First-principles data

According to r2SCAN, Y₂FeZn intermetallic (P4/mmm) has a volume-normalised absorption cross-section of a small spherical particle in water over 400–700 nm of 18 μm²/μm³ and a volume-normalised absorption cross-section of a small spherical particle in water over 700–1350 nm of 9.3 μm²/μm³. According to r2SCAN+rVV10, La2RhSe (R-3m) has a volume-normalised absorption cross-section of a small spherical particle in water over 400–700 nm of 12 μm²/μm³ and a volume-normalised absorption cross-section of a small spherical particle in water over 700–1350 nm of 7.7 μm²/μm³. At the r2SCAN level, CaZrRh intermetallic (P4/nmm) shows a volume-normalised absorption cross-section of a small spherical particle in water over 400–700 nm of 18 μm²/μm³ and a volume-normalised absorption cross-section of a small spherical particle in water over 700–1350 nm of 5.3 μm²/μm³. At the r2SCAN level, Ag₃Au₅ intermetallic (Pmm2) shows a volume-normalised absorption cross-section of a small spherical particle in water over 400–700 nm of 35 μm²/μm³ and a volume-normalised absorption cross-section of a small spherical particle in water over 700–1350 nm of 0.91 μm²/μm³. At the r2SCAN level, Zr₂As₂SeS (Imm2) shows a volume-normalised absorption cross-section of a small spherical particle in water over 400–700 nm of 9.5 μm²/μm³ and a volume-normalised absorption cross-section of a small spherical particle in water over 700–1350 nm of 5.0 μm²/μm³. According to r2SCAN, Ag5TeO4 (C2/m) has a volume-normalised absorption cross-section of a small spherical particle in water over 400–700 nm of 24 μm²/μm³ and a volume-normalised absorption cross-section of a small spherical particle in water over 700–1350 nm of 13 μm²/μm³. At the r2SCAN+rVV10 level, the silver aluminum telluride Ag₃AlTe₄ (I4̄2m) shows a volume-normalised absorption cross-section of a small spherical particle in water over 400–700 nm of 7.5 μm²/μm³ and a volume-normalised absorption cross-section of a small spherical particle in water over 700–1350 nm of 29 μm²/μm³. At the r2SCAN level, the palladium silver boride Pd₃AgB (Amm2) shows a volume-normalised absorption cross-section of a small spherical particle in water over 400–700 nm of 23 μm²/μm³ and a volume-normalised absorption cross-section of a small spherical particle in water over 700–1350 nm of 6.7 μm²/μm³. According to r2SCAN, Ti₂SbP (R3m) has a volume-normalised absorption cross-section of a small spherical particle in water over 400–700 nm of 13 μm²/μm³ and a volume-normalised absorption cross-section of a small spherical particle in water over 700–1350 nm of 4.9 μm²/μm³. According to r2SCAN, Sc₂NbZn₆ intermetallic (P6/mmm) has a volume-normalised absorption cross-section of a small spherical particle in water over 400–700 nm of 18 μm²/μm³ and a volume-normalised absorption cross-section of a small spherical particle in water over 700–1350 nm of 6.1 μm²/μm³. According to r2SCAN, HfNiCuAl intermetallic (P6̄m2) has a volume-normalised absorption cross-section of a small spherical particle in water over 400–700 nm of 13 μm²/μm³ and a volume-normalised absorption cross-section of a small spherical particle in water over 700–1350 nm of 7.9 μm²/μm³. At the r2SCAN level, Ca₃Mg₂Pt₃In intermetallic (Amm2) shows a volume-normalised absorption cross-section of a small spherical particle in water over 400–700 nm of 27 μm²/μm³ and a volume-normalised absorption cross-section of a small spherical particle in water over 700–1350 nm of 5.6 μm²/μm³. According to r2SCAN, Sr₂Pd₂Au₁₅ intermetallic (R3̄m) has a volume-normalised absorption cross-section of a small spherical particle in water over 400–700 nm of 24 μm²/μm³ and a volume-normalised absorption cross-section of a small spherical particle in water over 700–1350 nm of 5.6 μm²/μm³. According to r2SCAN, Ti2Pd2Au2InAl (P-4m2) has a volume-normalised absorption cross-section of a small spherical particle in water over 400–700 nm of 13 μm²/μm³ and a volume-normalised absorption cross-section of a small spherical particle in water over 700–1350 nm of 6.9 μm²/μm³. According to r2SCAN, La₂Mg₃Rh₂ intermetallic (C2/m) has a volume-normalised absorption cross-section of a small spherical particle in water over 400–700 nm of 17 μm²/μm³ and a volume-normalised absorption cross-section of a small spherical particle in water over 700–1350 nm of 5.8 μm²/μm³. According to r2SCAN, Ba₂Pt₄InSn₃ intermetallic (P4̄m2) has a volume-normalised absorption cross-section of a small spherical particle in water over 400–700 nm of 28 μm²/μm³ and a volume-normalised absorption cross-section of a small spherical particle in water over 700–1350 nm of 5.7 μm²/μm³. At the r2SCAN level, Ca₂CuZn intermetallic (Amm2) shows a volume-normalised absorption cross-section of a small spherical particle in water over 400–700 nm of 41 μm²/μm³ and a volume-normalised absorption cross-section of a small spherical particle in water over 700–1350 nm of 4.5 μm²/μm³. According to r2SCAN, Ca₈Pd₂Bi intermetallic (C2/m) has a volume-normalised absorption cross-section of a small spherical particle in water over 400–700 nm of 34 μm²/μm³ and a volume-normalised absorption cross-section of a small spherical particle in water over 700–1350 nm of 7.3 μm²/μm³. At the r2SCAN level, SrMnNiP2 (I-4m2) shows a volume-normalised absorption cross-section of a small spherical particle in water over 400–700 nm of 20 μm²/μm³ and a volume-normalised absorption cross-section of a small spherical particle in water over 700–1350 nm of 11 μm²/μm³. According to r2SCAN, Sc₄Au₅Al intermetallic (P4/mmm) has a volume-normalised absorption cross-section of a small spherical particle in water over 400–700 nm of 26 μm²/μm³ and a volume-normalised absorption cross-section of a small spherical particle in water over 700–1350 nm of 5.9 μm²/μm³. According to r2SCAN, Y₂PtAuAl₄ intermetallic (Amm2) has a volume-normalised absorption cross-section of a small spherical particle in water over 400–700 nm of 14 μm²/μm³ and a volume-normalised absorption cross-section of a small spherical particle in water over 700–1350 nm of 4.2 μm²/μm³. According to r2SCAN, LiCa₂Al intermetallic (Fm3̄m) has a volume-normalised absorption cross-section of a small spherical particle in water over 400–700 nm of 25 μm²/μm³ and a volume-normalised absorption cross-section of a small spherical particle in water over 700–1350 nm of 11 μm²/μm³. According to r2SCAN, Sr₃LaAl₈ intermetallic (R3m) has a volume-normalised absorption cross-section of a small spherical particle in water over 400–700 nm of 17 μm²/μm³ and a volume-normalised absorption cross-section of a small spherical particle in water over 700–1350 nm of 5.0 μm²/μm³. According to r2SCAN, Ba₂Ag₂In intermetallic (P4/mbm) has a volume-normalised absorption cross-section of a small spherical particle in water over 400–700 nm of 29 μm²/μm³ and a volume-normalised absorption cross-section of a small spherical particle in water over 700–1350 nm of 8.7 μm²/μm³. According to r2SCAN, Hf₂SnC (hafnium tin carbide) (R3̄m) has a volume-normalised absorption cross-section of a small spherical particle in water over 400–700 nm of 14 μm²/μm³ and a volume-normalised absorption cross-section of a small spherical particle in water over 700–1350 nm of 6.8 μm²/μm³. According to r2SCAN, Sr3Zn2Si2 (C2/m) has a volume-normalised absorption cross-section of a small spherical particle in water over 400–700 nm of 18 μm²/μm³ and a volume-normalised absorption cross-section of a small spherical particle in water over 700–1350 nm of 7.8 μm²/μm³. According to r2SCAN, the barium copper silicide BaCu₂Si₃ (Cmcm) has a volume-normalised absorption cross-section of a small spherical particle in water over 400–700 nm of 15 μm²/μm³ and a volume-normalised absorption cross-section of a small spherical particle in water over 700–1350 nm of 5.6 μm²/μm³. At the r2SCAN level, Ca₂La₃ intermetallic (R3̄m) shows a volume-normalised absorption cross-section of a small spherical particle in water over 400–700 nm of 24 μm²/μm³ and a volume-normalised absorption cross-section of a small spherical particle in water over 700–1350 nm of 4.6 μm²/μm³. According to r2SCAN, Nb₅B₂As (I4/mcm) has a volume-normalised absorption cross-section of a small spherical particle in water over 400–700 nm of 12 μm²/μm³ and a volume-normalised absorption cross-section of a small spherical particle in water over 700–1350 nm of 4.6 μm²/μm³. According to r2SCAN+rVV10, the barium palladium antimonide Ba₃Pd₂Sb₄ (C2/m) has a volume-normalised absorption cross-section of a small spherical particle in water over 400–700 nm of 17 μm²/μm³ and a volume-normalised absorption cross-section of a small spherical particle in water over 700–1350 nm of 6.3 μm²/μm³. According to r2SCAN, VFeNiGa intermetallic (I4̄m2) has a volume-normalised absorption cross-section of a small spherical particle in water over 400–700 nm of 11 μm²/μm³ and a volume-normalised absorption cross-section of a small spherical particle in water over 700–1350 nm of 3.9 μm²/μm³. According to r2SCAN, Pd₄Pt₅Ag₂ intermetallic (C2/m) has a volume-normalised absorption cross-section of a small spherical particle in water over 400–700 nm of 15 μm²/μm³ and a volume-normalised absorption cross-section of a small spherical particle in water over 700–1350 nm of 2.7 μm²/μm³.